[DFT-r2SCAN] hexagonal Ba3Pd2Ga4 (P-6m2): energy above the hull (EAH) = 81 meV per atom, E_coh = 3.43 eV per atom, D(EF) = 0.62 per eV per atom, Sommerfeld constant without mass enhancement = 13.05 mJ/(mol K²), crystal density = 5.96 g/cm^3
[DFT-r2SCAN] tetragonal Ti5NbSn2 (I4/mmm): energy above the hull (EAH) = 82 meV per atom, E_coh = 4.82 eV per atom, D(EF) = 0.75 per eV per atom, Sommerfeld constant without mass enhancement = 14.24 mJ/(mol K²), crystal density = 6.50 g/cm^3, E_form (SOC) = -0.269 eV per atom